* C8H15B9O2Ru in P21: r2SCAN+rVV10 electron effective mass 3.60 m_0